Calculated properties

* body-centered cubic elemental sodium, strained +4.5% in shear between [110] and [001]: DFT (PBEsol) electronic density of states near the Fermi level (within about 0.2 eV) 0.460 states/eV per atom, mean carrier speed at the Fermi energy 10.69 10⁵ m/s, Drude plasma energy ħω_p averaged over directions 6.040 eV, directionally averaged resistivity–mean free path product 13.93 10⁻¹⁶ Ω m², strain-induced change in total energy 0.698 meV atom⁻¹, σ_shear 0.207 GPa; vs experiment: unstrained Na (bcc, Im-3m): plasma energy 5.71 eV (optical)
* tetragonal IrRuGeSi (P4mm): DFT (PBEsol) electronic density of states near the Fermi level (within about 0.2 eV) 0.485 states/eV per atom, mean carrier speed at the Fermi energy 4.901 10⁵ m/s, shear modulus (VRH average) 62.73 GPa, Young's modulus E in the Hill approximation 173.2 GPa, C11 411.2 GPa, C12 129.5 GPa
* β-cobalt monoaluminide: DFT-LDA electronic density of states near the Fermi level (within about 0.2 eV) 0.392 states/eV per atom, Drude plasma energy ħω_p averaged over directions 4.197 eV, directionally averaged resistivity–mean free path product 16.12 10⁻¹⁶ Ω m²
* rhombohedral RhRu (R-3m): DFT (PBEsol) electronic density of states near the Fermi level (within about 0.2 eV) 0.986 states/eV per atom, mean carrier speed at the Fermi energy 6.273 10⁵ m/s, Drude plasma energy ħω_p averaged over directions 9.324 eV, in-plane Drude plasma frequency 9.575 eV, c-axis unscreened plasma energy 8.801 eV, directionally averaged resistivity–mean free path product 4.122 10⁻¹⁶ Ω m²